crystal; symmetry; method; C 2p PDOS per atom integrated over occupied states; C 2p-band center vs. VBM (occupied states) [eV]; H 1s PDOS per atom integrated over occupied states; H 1s-band center vs. VBM (occupied states) [eV]; O 2p PDOS per atom integrated over occupied states; O 2p-band center vs. VBM (occupied states) [eV]
C9H12N2O7S; P-1; r2SCAN+rVV10; 2.6; -5.19; 0.5; -6.68; 4.8; -3.73